Simulation summary

ilmenite-type ZnGeO3 [R-3], +3% biaxial strain in the (11-20) plane, other dimensions held / r2SCAN / lowest q = 0 optical phonon frequency ν$_{opt}$ (minus sign if imaginary) 103.7 cm-1 / mean clamped-ion dielectric constant 4.124 / static refractive index n(0) averaged over directions 2.031